ordered BaHf0.5Ti0.5Se3 (space group R-3m)
functional: r2SCAN+rVV10
nearest neighbours (Ti–Se): 2.50 Å
nearest neighbours (Hf–Se): 2.59 Å
nearest neighbours (Ba–Se): 3.58 Å

SmCrS3 (space group Pnma)
functional: r2SCAN
nearest neighbours (Cr–S): 2.37 Å
nearest neighbours (Sm–S): 2.91 Å

FeVSe4 (space group Cm)
functional: r2SCAN+rVV10
nearest neighbours (V–Se): 2.36 Å
nearest neighbours (Fe–Se): 2.40 Å

MnPd6Zn (space group P4/mmm)
functional: r2SCAN
nearest neighbours (Pd–Pd): 2.74 Å
nearest neighbours (Pd–Zn): 2.74 Å
nearest neighbours (Mn–Pd): 2.75 Å

Y5Ge2Sb (space group I4/mcm)
functional: r2SCAN
nearest neighbours (Y–Ge): 2.89 Å
nearest neighbours (Y–Sb): 3.32 Å

Cu2PuI8 (space group C2/m)
functional: r2SCAN+U+rVV10
nearest neighbours (Cu–I): 2.54 Å
nearest neighbours (Pu–I): 2.98 Å

Tl2CrSnBr6 (space group P-1)
functional: r2SCAN+U+rVV10
nearest neighbours (Cr–Br): 2.55 Å
nearest neighbours (Sn–Br): 2.92 Å
nearest neighbours (Tl–Br): 3.33 Å

EuAl2Se4 (space group Cccm)
functional: r2SCAN+rVV10
nearest neighbours (Al–Se): 2.38 Å
nearest neighbours (Eu–Se): 3.20 Å

Ta3Ni20B6 (space group Fm-3m)
functional: r2SCAN
nearest neighbours (Ni–B): 2.06 Å
nearest neighbours (Ta–Ni): 2.44 Å

Rb5HCl4 (space group Immm)
functional: r2SCAN+rVV10
nearest neighbours (Rb–H): 3.08 Å
nearest neighbours (Rb–Cl): 3.22 Å

In3Sn5 (space group Pmmm)
functional: r2SCAN
nearest neighbours (In–Sn): 3.18 Å
nearest neighbours (Sn–Sn): 3.20 Å

Pd3Ag3Au2 (space group Pmmm)
functional: r2SCAN
nearest neighbours (Pd–Ag): 2.82 Å
nearest neighbours (Pd–Au): 2.82 Å
nearest neighbours (Ag–Ag): 2.85 Å

Sc2Ru3Si (space group P6_3/mmc)
functional: r2SCAN
nearest neighbours (Ru–Si): 2.51 Å
nearest neighbours (Sc–Ru): 2.88 Å

LaYPd5Ge2 (space group P4/mmm)
functional: r2SCAN
nearest neighbours (Ge–Ge): 2.42 Å
nearest neighbours (Pd–Ge): 2.47 Å
nearest neighbours (La–Pd): 3.00 Å
nearest neighbours (Pd–Pd): 3.00 Å
nearest neighbours (Y–Ge): 3.25 Å

Sc4FeAg3 (space group P4/mmm)
functional: r2SCAN
nearest neighbours (Sc–Fe): 2.80 Å
nearest neighbours (Sc–Ag): 2.94 Å

Mn2Pt9As (space group P4/mmm)
functional: r2SCAN
nearest neighbours (Mn–Pt): 2.75 Å
nearest neighbours (Pt–As): 2.76 Å
nearest neighbours (Pt–Pt): 2.76 Å

Pb4Bi2Te7 (space group R-3m)
functional: r2SCAN+rVV10
nearest neighbours (Bi–Te): 3.08 Å
nearest neighbours (Pb–Te): 3.23 Å

La5Ir2Sb (space group I4/mcm)
functional: r2SCAN
nearest neighbours (La–Ir): 2.96 Å
nearest neighbours (La–Sb): 3.48 Å

BaCu3P3 (space group Pm-3n)
functional: r2SCAN
nearest neighbours (Cu–P): 2.27 Å
nearest neighbours (Ba–Cu): 3.59 Å

NaSiH3 (space group Pnma)
functional: r2SCAN
nearest neighbours (Si–H): 1.53 Å
nearest neighbours (Na–H): 2.45 Å

NpHfN2Te (space group P2_1/m)
functional: r2SCAN
nearest neighbours (Hf–N): 2.08 Å
nearest neighbours (Np–N): 2.23 Å
nearest neighbours (Hf–Te): 2.99 Å

FeScO3 (space group Pnma)
functional: r2SCAN+U
nearest neighbours (Fe–O): 1.97 Å
nearest neighbours (Sc–O): 2.06 Å

Lu2MgCrO6 (space group P-1)
functional: r2SCAN+U
nearest neighbours (Cr–O): 1.88 Å
nearest neighbours (Mg–O): 1.99 Å
nearest neighbours (Lu–O): 2.18 Å

Hf2TiTe4 (space group C2/m)
functional: r2SCAN+rVV10
nearest neighbours (Ti–Te): 2.79 Å
nearest neighbours (Hf–Te): 2.84 Å